Computed values

Task: estimate the r²SCAN+U shifted to the HSE06 gap result for Br5RbU (C2/c).
Answer: direct optical absorption onset E_onset at 1 μm⁻¹ 3.73 eV, computed optical absorption onset relative to Eg 0.53 eV, direct optical absorption onset E_onset at 10 μm⁻¹ 4.15 eV, α_dir(589 nm) 0.00 per μm and η_max of an ideal 0.5 μm thick solar cell (direct transitions only) 0.6 %

Q: What does r²SCAN shifted to the HSE06 gap give for C2O6PuRb (C2/c)?
A: The direct optical absorption onset E_onset at 1 μm⁻¹ is 3.64 eV, the computed optical absorption onset relative to Eg is 0.01 eV, the direct optical absorption onset E_onset at 10 μm⁻¹ is 5.51 eV, the α_dir(589 nm) is 0.00 per μm and the η_max of an ideal 0.5 μm thick solar cell (direct transitions only) is 0.5 %.

Task: estimate the r²SCAN+U+rVV10 shifted to the HSE06 gap result for F5MoOTl2 (I4mm).
Answer: direct optical absorption onset E_onset at 1 μm⁻¹ 3.24 eV, computed optical absorption onset relative to Eg 0.12 eV, direct optical absorption onset E_onset at 10 μm⁻¹ 4.67 eV, α_dir(589 nm) 0.00 per μm and η_max of an ideal 0.5 μm thick solar cell (direct transitions only) 0.7 %

Q: What does r²SCAN shifted to the HSE06 gap+SOC give for AtO2RaSb (Cmcm)?
A: The direct optical absorption onset E_onset at 1 μm⁻¹ is 3.08 eV, the computed optical absorption onset relative to Eg is 0.37 eV, the direct optical absorption onset E_onset at 10 μm⁻¹ is 4.00 eV, the α_dir(589 nm) is 0.00 per μm and the η_max of an ideal 0.5 μm thick solar cell (direct transitions only) is 3.3 %.

Q: What does r²SCAN+U+rVV10 shifted to the HSE06 gap give for Cl6CrCs2Na (P-3m1)?
A: The direct optical absorption onset E_onset at 1 μm⁻¹ is 4.38 eV, the computed optical absorption onset relative to Eg is 0.19 eV, the direct optical absorption onset E_onset at 10 μm⁻¹ is 4.62 eV, the α_dir(589 nm) is 0.00 per μm and the η_max of an ideal 0.5 μm thick solar cell (direct transitions only) is 0.0 %.

Task: estimate the r²SCAN shifted to the HSE06 gap+SOC result for BiP3O9 (bismuth metaphosphate) (C2221).
Answer: direct optical absorption onset E_onset at 1 μm⁻¹ 5.39 eV, computed optical absorption onset relative to Eg 0.05 eV, direct optical absorption onset E_onset at 10 μm⁻¹ 5.46 eV, α_dir(589 nm) 0.00 per μm and η_max of an ideal 0.5 μm thick solar cell (direct transitions only) 0.0 %

Task: estimate the r²SCAN+rVV10 shifted to the HSE06 gap result for Ca2ClF2I (P4mm).
Answer: direct optical absorption onset E_onset at 1 μm⁻¹ 5.42 eV, computed optical absorption onset relative to Eg 0.31 eV, direct optical absorption onset E_onset at 10 μm⁻¹ 6.11 eV, α_dir(589 nm) 0.00 per μm and η_max of an ideal 0.5 μm thick solar cell (direct transitions only) 0.0 %

Task: estimate the r²SCAN+U shifted to the HSE06 gap result for Na3MgCo2O6 (C2).
Answer: direct optical absorption onset E_onset at 1 μm⁻¹ 3.01 eV, computed optical absorption onset relative to Eg 0.08 eV, direct optical absorption onset E_onset at 10 μm⁻¹ 3.16 eV, α_dir(589 nm) 0.00 per μm and η_max of an ideal 0.5 μm thick solar cell (direct transitions only) 4.5 %

Task: estimate the r²SCAN shifted to the HSE06 gap result for G-lanthanum pyrosilicate (P21/c).
Answer: direct optical absorption onset E_onset at 1 μm⁻¹ 7.04 eV, computed optical absorption onset relative to Eg 0.10 eV, direct optical absorption onset E_onset at 10 μm⁻¹ 7.19 eV, α_dir(589 nm) 0.00 per μm and η_max of an ideal 0.5 μm thick solar cell (direct transitions only) 0.0 %

Task: estimate the r²SCAN+rVV10 shifted to the HSE06 gap result for Cl2HgIRb (Pmmn).
Answer: direct optical absorption onset E_onset at 1 μm⁻¹ 3.41 eV, computed optical absorption onset relative to Eg 0.08 eV, direct optical absorption onset E_onset at 10 μm⁻¹ 4.06 eV, α_dir(589 nm) 0.00 per μm and η_max of an ideal 0.5 μm thick solar cell (direct transitions only) 1.6 %

Task: estimate the r²SCAN shifted to the HSE06 gap result for Ca2VO3(AsO4) (Cm).
Answer: direct optical absorption onset E_onset at 1 μm⁻¹ 5.40 eV, computed optical absorption onset relative to Eg 0.12 eV, direct optical absorption onset E_onset at 10 μm⁻¹ 5.47 eV, α_dir(589 nm) 0.00 per μm and η_max of an ideal 0.5 μm thick solar cell (direct transitions only) 0.0 %

Q: What does r²SCAN shifted to the HSE06 gap give for AlLi4NbO6 (C2)?
A: The direct optical absorption onset E_onset at 1 μm⁻¹ is 5.44 eV, the computed optical absorption onset relative to Eg is 0.09 eV, the direct optical absorption onset E_onset at 10 μm⁻¹ is 5.64 eV, the α_dir(589 nm) is 0.00 per μm and the η_max of an ideal 0.5 μm thick solar cell (direct transitions only) is 0.0 %.

Q: What does r²SCAN shifted to the HSE06 gap give for GeNaNbO5 (C2/c)?
A: The direct optical absorption onset E_onset at 1 μm⁻¹ is 4.80 eV, the computed optical absorption onset relative to Eg is 0.32 eV, the direct optical absorption onset E_onset at 10 μm⁻¹ is 5.13 eV, the α_dir(589 nm) is 0.00 per μm and the η_max of an ideal 0.5 μm thick solar cell (direct transitions only) is 0.0 %.

Task: estimate the r²SCAN shifted to the HSE06 gap result for EuSi6ON8 (Imm2).
Answer: direct optical absorption onset E_onset at 1 μm⁻¹ 4.27 eV, computed optical absorption onset relative to Eg 0.59 eV, direct optical absorption onset E_onset at 10 μm⁻¹ 4.97 eV, α_dir(589 nm) 0.00 per μm and η_max of an ideal 0.5 μm thick solar cell (direct transitions only) 0.0 %

Task: estimate the r²SCAN+U shifted to the HSE06 gap result for Cs3MoF6 (I4/mmm).
Answer: direct optical absorption onset E_onset at 1 μm⁻¹ 5.37 eV, computed optical absorption onset relative to Eg 2.36 eV, direct optical absorption onset E_onset at 10 μm⁻¹ 7.99 eV, α_dir(589 nm) 0.00 per μm and η_max of an ideal 0.5 μm thick solar cell (direct transitions only) 0.0 %

Q: What does r²SCAN+U shifted to the HSE06 gap give for BaF6NaV (P312)?
A: The direct optical absorption onset E_onset at 1 μm⁻¹ is 7.38 eV, the computed optical absorption onset relative to Eg is 3.66 eV, the direct optical absorption onset E_onset at 10 μm⁻¹ is 7.65 eV, the α_dir(589 nm) is 0.00 per μm and the η_max of an ideal 0.5 μm thick solar cell (direct transitions only) is 0.0 %.

Q: What does r²SCAN+rVV10 shifted to the HSE06 gap give for RbNaBeCl4 (P21/m)?
A: The direct optical absorption onset E_onset at 1 μm⁻¹ is 6.98 eV, the computed optical absorption onset relative to Eg is 0.21 eV, the direct optical absorption onset E_onset at 10 μm⁻¹ is 7.95 eV, the α_dir(589 nm) is 0.00 per μm and the η_max of an ideal 0.5 μm thick solar cell (direct transitions only) is 0.0 %.

Q: What does r²SCAN shifted to the HSE06 gap give for B3H12RbSr (Pna21)?
A: The direct optical absorption onset E_onset at 1 μm⁻¹ is 7.31 eV, the computed optical absorption onset relative to Eg is 0.16 eV, the direct optical absorption onset E_onset at 10 μm⁻¹ is 7.55 eV, the α_dir(589 nm) is 0.00 per μm and the η_max of an ideal 0.5 μm thick solar cell (direct transitions only) is 0.0 %.

Q: What does r²SCAN+rVV10 shifted to the HSE06 gap give for rhombohedral acetamide (C2H5NO)?
A: The direct optical absorption onset E_onset at 1 μm⁻¹ is 6.91 eV, the computed optical absorption onset relative to Eg is 0.30 eV, the direct optical absorption onset E_onset at 10 μm⁻¹ is 7.00 eV, the α_dir(589 nm) is 0.00 per μm and the η_max of an ideal 0.5 μm thick solar cell (direct transitions only) is 0.0 %.

Q: What does r²SCAN+rVV10 shifted to the HSE06 gap give for C10H14Cl4CoN4 (C2/c)?
A: The direct optical absorption onset E_onset at 1 μm⁻¹ is 4.11 eV, the computed optical absorption onset relative to Eg is 0.12 eV, the direct optical absorption onset E_onset at 10 μm⁻¹ is 5.32 eV, the α_dir(589 nm) is 0.00 per μm and the η_max of an ideal 0.5 μm thick solar cell (direct transitions only) is 0.0 %.

Q: What does r²SCAN shifted to the HSE06 gap give for weberite-type La3TaO7 (Cmcm)?
A: The direct optical absorption onset E_onset at 1 μm⁻¹ is 5.51 eV, the computed optical absorption onset relative to Eg is 0.29 eV, the direct optical absorption onset E_onset at 10 μm⁻¹ is 5.74 eV, the α_dir(589 nm) is 0.00 per μm and the η_max of an ideal 0.5 μm thick solar cell (direct transitions only) is 0.0 %.

Task: estimate the r²SCAN+U+rVV10 shifted to the HSE06 gap result for H4N2O3W (P3221).
Answer: direct optical absorption onset E_onset at 1 μm⁻¹ 4.81 eV, computed optical absorption onset relative to Eg 0.15 eV, direct optical absorption onset E_onset at 10 μm⁻¹ 4.99 eV, α_dir(589 nm) 0.00 per μm and η_max of an ideal 0.5 μm thick solar cell (direct transitions only) 0.0 %

Task: estimate the r²SCAN shifted to the HSE06 gap result for GaO5PaSr (C2/c).
Answer: direct optical absorption onset E_onset at 1 μm⁻¹ 5.78 eV, computed optical absorption onset relative to Eg 0.39 eV, direct optical absorption onset E_onset at 10 μm⁻¹ 6.17 eV, α_dir(589 nm) 0.00 per μm and η_max of an ideal 0.5 μm thick solar cell (direct transitions only) 0.0 %

Q: What does r²SCAN+U+rVV10 shifted to the HSE06 gap give for Cl5I2K3Mn2 (I4/mmm)?
A: The direct optical absorption onset E_onset at 1 μm⁻¹ is 4.95 eV, the computed optical absorption onset relative to Eg is 0.10 eV, the direct optical absorption onset E_onset at 10 μm⁻¹ is 5.10 eV, the α_dir(589 nm) is 0.00 per μm and the η_max of an ideal 0.5 μm thick solar cell (direct transitions only) is 0.0 %.

Q: What does r²SCAN shifted to the HSE06 gap give for Cs3GaGe2O7 (C2/c)?
A: The direct optical absorption onset E_onset at 1 μm⁻¹ is 5.30 eV, the computed optical absorption onset relative to Eg is 0.32 eV, the direct optical absorption onset E_onset at 10 μm⁻¹ is 6.28 eV, the α_dir(589 nm) is 0.00 per μm and the η_max of an ideal 0.5 μm thick solar cell (direct transitions only) is 0.0 %.

Q: What does r²SCAN shifted to the HSE06 gap give for F7GeYb (P21)?
A: The direct optical absorption onset E_onset at 1 μm⁻¹ is 6.27 eV, the computed optical absorption onset relative to Eg is 0.00 eV, the direct optical absorption onset E_onset at 10 μm⁻¹ is 12.67 eV, the α_dir(589 nm) is 0.00 per μm and the η_max of an ideal 0.5 μm thick solar cell (direct transitions only) is 0.0 %.

Q: What does r²SCAN+U shifted to the HSE06 gap give for Ba2FeNbO6 (BFN) (P-3m1)?
A: The direct optical absorption onset E_onset at 1 μm⁻¹ is 3.40 eV, the computed optical absorption onset relative to Eg is 0.40 eV, the direct optical absorption onset E_onset at 10 μm⁻¹ is 3.94 eV, the α_dir(589 nm) is 0.00 per μm and the η_max of an ideal 0.5 μm thick solar cell (direct transitions only) is 1.8 %.

Q: What does r²SCAN shifted to the HSE06 gap give for BiNp2O9Rb3 (P-3m1)?
A: The direct optical absorption onset E_onset at 1 μm⁻¹ is 2.88 eV, the computed optical absorption onset relative to Eg is 0.21 eV, the direct optical absorption onset E_onset at 10 μm⁻¹ is 3.13 eV, the α_dir(589 nm) is 0.00 per μm and the η_max of an ideal 0.5 μm thick solar cell (direct transitions only) is 5.8 %.

Q: What does r²SCAN+U+rVV10 shifted to the HSE06 gap give for Cl8CsNaV2 (R-3)?
A: The direct optical absorption onset E_onset at 1 μm⁻¹ is 3.59 eV, the computed optical absorption onset relative to Eg is 0.05 eV, the direct optical absorption onset E_onset at 10 μm⁻¹ is 3.69 eV, the α_dir(589 nm) is 0.00 per μm and the η_max of an ideal 0.5 μm thick solar cell (direct transitions only) is 0.9 %.

Task: estimate the r²SCAN+rVV10 shifted to the HSE06 gap result for Ag2Cl5La (C2/c).
Answer: direct optical absorption onset E_onset at 1 μm⁻¹ 4.51 eV, computed optical absorption onset relative to Eg 0.32 eV, direct optical absorption onset E_onset at 10 μm⁻¹ 4.67 eV, α_dir(589 nm) 0.00 per μm and η_max of an ideal 0.5 μm thick solar cell (direct transitions only) 0.0 %

Task: estimate the r²SCAN+rVV10 shifted to the HSE06 gap result for C16H14O4S (P-1).
Answer: direct optical absorption onset E_onset at 1 μm⁻¹ 3.97 eV, computed optical absorption onset relative to Eg 0.04 eV, direct optical absorption onset E_onset at 10 μm⁻¹ 4.32 eV, α_dir(589 nm) 0.00 per μm and η_max of an ideal 0.5 μm thick solar cell (direct transitions only) 0.0 %

Task: estimate the r²SCAN+rVV10 shifted to the HSE06 gap result for Cl6KMgY (P-31c).
Answer: direct optical absorption onset E_onset at 1 μm⁻¹ 6.74 eV, computed optical absorption onset relative to Eg 0.08 eV, direct optical absorption onset E_onset at 10 μm⁻¹ 6.84 eV, α_dir(589 nm) 0.00 per μm and η_max of an ideal 0.5 μm thick solar cell (direct transitions only) 0.0 %